First-principles data

Sc2Co12P7 (P-6) by DFT (r2SCAN) => largest single-site spin moment (m_max) 1.069 Bohr magnetons
MgZr2 (I4/mmm) by DFT (r2SCAN) => shear elastic modulus 30.5 GPa, elastic modulus 78.6 GPa, Poisson's ratio 0.29, D_calc 4.92 g cm⁻³, bulk modulus 61.9 GPa, universal anisotropy factor AU 2.6
BeZn3S4 (#215) by WC (remark: doubtful: it includes the strain energy of another functional's geometry) => E_form -0.88 eV per atom
Co2CrGe Heusler alloy (111) by r2SCAN+rVV10 => surface energy 2.87 J m⁻²
LaGeBO5 stillwellite (#144) by DFT (r2SCAN) => bandgap (r2SCAN, SOC not included) 4.86 eV
Ti3Mn2Pd (#123) by SevenNet-0 (machine-learned potential) => VRH shear modulus G 67.89 GPa, Young's modulus (Voigt–Reuss–Hill average) 180.9 GPa, C11 289.6 GPa, C12 168.6 GPa, C13 137.6 GPa, C33 198.4 GPa
FeCo (110)/molybdenum trioxide (100) by r2SCAN+rVV10 (remark: this method failed a lab check: work of separation) => work per unit area to separate the interface into two free surfaces 1.75 J m⁻²
Ba2Ag3Ga5 (P-4m2) by DFT (r2SCAN) => L* (CIELAB colour) 81, CIELAB a* 1, color parameter b* 2, chroma C* 2
Er2Ru2O7 pyrochlore by DFT (r2SCAN) (remark: 4f levels left out) => hull distance 0.0 meV per atom, D_calc 8.41 g cm⁻³, μ_net without 4f moments 0.00 μB per formula unit
SnO2 (Pbcn), at 600 K by DFT (r2SCAN) => a-axis phonon thermal conductivity κph 8.8 W/m·K, b-axis lattice thermal conductivity 10 W/m·K, phonon thermal conductivity parallel to c 8.1 W/m·K
Au3SF2 (#71), uniaxially strained by +1.6% along [100] by r2SCAN+D3(BJ)-ATM => volume per atom 16.8 Å3/atom
Cs5AsP4S12 (#84) by r2SCAN+rVV10 => hull distance 0.0 meV per atom, cohesive energy of the solid 3.55 eV per atom, D_calc 3.18 g cm⁻³
CaSc3Pd4 (#166) by DFT (r2SCAN) => volume per atom 18.8 Å3/atom
VCr3 (#71) by DFT (r2SCAN) => interband ε2 at 3 eV 27, interband ε2 at 5 eV 11
tetra-auricupride (CuAu) by r2SCAN+rVV10 => transport spin polarisation Pt (negative for minority spin) 0.00 %, vF (rms) 12.27 10⁵ m/s, lowest intraband plasma frequency over all polarization directions 8.62 eV, ρλ product 7.9 10⁻¹⁶ Ω m², (ρλ)_min (best transport axis) 7.6 10⁻¹⁶ Ω m², resistivity × electron MFP, worst axis 8.6 10⁻¹⁶ Ω m²
Yb2Pt (Pnma) by DFT (r2SCAN) => unscreened intraband plasma energy 1.87 eV, smallest principal value of unscreened ħω_p 1.76 eV, lowest bulk plasmon energy 12.03 eV, −ε1/ε2 at 633 nm 0.05, solar energy absorption of an opaque layer 43 %, visible light transmittance of a 10 nm film 24 %